{"compound": "trigonal HgSnS", "space_group": "P3m1, #156", "method": "HSE06 + SOC", "intrinsic conductivity normalised by the relaxation time τ at room temperature [×10¹⁸ per Ω m s]": 3.9e-05, "intrinsic conductivity normalised by the relaxation time τ at 600 K [×10¹⁸ per Ω m s]": 0.037, "intrinsic conductivity normalised by the relaxation time τ at 900 K [×10¹⁸ per Ω m s]": 0.46}
{"compound": "KLiBaCl4", "space_group": "P21/m", "method": "HSE06", "calculated E_g (direct) [eV]": 6.40, "calculated band gap with SOC [eV]": 6.39}
{"compound": "tetragonal Rh3InGa2", "space_group": "P4/mmm, #123", "method": "r2SCAN", "rhodium 4d occupation number per atom": 8.4, "barycentre of the filled part of the Rh 4d band referenced to the Fermi energy [eV]": -2.75, "indium 5s occupation number per atom": 0.9, "barycentre of the filled part of the In 5s band referenced to the Fermi energy [eV]": -7.09, "indium 5p occupation number per atom": 2.0, "barycentre of the filled part of the In 5p band referenced to the Fermi energy [eV]": -4.28}
{"compound": "tetragonal Ti3Fe2Rh", "space_group": "P4/mmm, #123", "method": "r2SCAN", "R at λ = 450 nm [%]": 48, "R at λ = 550 nm [%]": 50, "R at λ = 633 nm [%]": 56, "R at λ = 650 nm [%]": 57}
{"compound": "tetragonal ordered HgGe0.5Si0.5P2", "space_group": "I-4, #82", "method": "r2SCAN", "maximum longitudinal piezoelectric stress coefficient [C m⁻²]": 0.09, "largest longitudinal piezoelectric modulus d [pC/N]": 0.8, "largest shear piezoelectric modulus d [pC/N]": 4.7, "absolute hydrostatic piezoelectric constant d_h [pC/N]": 0.0, "effective g_33 along the optimum direction [mV m/N]": 5.1, "maximum k_t² [%]": 0.0}
{"compound": "orthorhombic MnFe3Co3", "space_group": "Fmm2, #42", "system": "+1.2% uniaxial strain along [010]", "method": "MACE-MPA-0 (machine-learned potential)", "mean atomic volume [Å³/atom]": 11.6}
{"compound": "Li2LaBiSe4", "space_group": "P2/m", "method": "r²SCAN+rVV10", "electron effective mass m_n* (density of states) [m_0]": 0.56, "N_c at room temperature [per cm³]": 1.1e+19, "splitting between the lowest and second-lowest conduction bands [eV]": 0.65, "m_h [m_0]": 0.39, "valence band DOS mass [m_0]": 0.47, "N_V (300 K) [per cm³]": 8.1e+18}
{"compound": "orthorhombic AuCuGaAl", "space_group": "Cmme, #67", "system": "on the lattice of IrCuGaAl", "method": "optB88-vdW", "density of states N(E) averaged over approximately E_F ± 0.2 eV [states/eV per atom]": 0.385}
{"compound": "rhombohedral Ca2Co3Cd", "space_group": "R-3m, #166", "system": "spins parallel", "method": "HSE06", "calculated electronic band gap [eV]": 0.00}
{"compound": "cubic CdS (100)/CdGeAs2 (100), lattice match 3", "method": "HSE06", "remark": "not checked against measurements", "valence band discontinuity ΔE_v (positive if higher in CdS) [eV]": -1.84, "conduction band discontinuity ΔE_c (positive if higher in CdS) [eV]": -0.19}
{"compound": "monoclinic Cu3Fe2(SeO3)6", "space_group": "P2_1/c, #14", "method": "r²SCAN+U", "avg. spin mag. moment per Fe (own + induced) [Bohr magnetons]": 5}
{"compound": "ZrRh3 (110)/PdGa (110) interface", "method": "r²SCAN+rVV10", "ideal work of separation (W_sep) [J/m2]": 4.19, "shortest nearest-neighbor distance across the interface [Å]": 2.42, "ΔΦ (ZrRh3 relative to PdGa) [eV]": 0.0808}
{"compound": "orthorhombic K2HAt", "space_group": "Pnma, #62", "method": "r²SCAN+rVV10", "potassium 3p occupation number per atom": 6.0, "occupied K 3p band centre relative to the VBM [eV]": -13.23, "hydrogen 1s occupation number per atom": 1.6, "occupied H 1s band centre relative to the VBM [eV]": -0.19, "astatine 6p occupation number per atom": 5.7, "occupied At 6p band centre relative to the VBM [eV]": -1.55}
{"compound": "tetragonal AgTaO3", "system": "(201) surface, half a layer of AgO termination above O, from the bulk band edges", "method": "r2SCAN", "valence band maximum below the vacuum level [eV]": 6.14}
{"compound": "orthorhombic Sc3PS2", "space_group": "Immm, #71", "method": "r2SCAN", "ΔH_f [eV/atom]": -2.02}
{"compound": "cubic ZnMo2O4", "space_group": "Fd-3m, #227", "system": "at 600 K", "method": "r²SCAN+U", "lattice thermal conductivity κ_L [W m⁻¹ K⁻¹]": 12, "phonon thermal conductivity of the isotopically pure crystal [W m⁻¹ K⁻¹]": 13, "polycrystalline lattice thermal conductivity (100 nm grain size) [W m⁻¹ K⁻¹]": 8.1, "thermal diffusivity of the lattice [mm²/s]": 3.9, "isochoric volumetric heat capacity [MJ/(m³ K)]": 3.21, "heat-capacity-weighted anharmonic linewidth-to-frequency ratio in percent": 1.4}